Calculated properties

Formula, Space group, Theory, Result
PbCa3, #221, r2SCAN, unit cell volume (Z = 1) 128.1 Å³
W2NbSeS4Cl, #160, r2SCAN+rVV10, "unit cell volume (hexagonal axes, Z = 3) 511.6 Å³"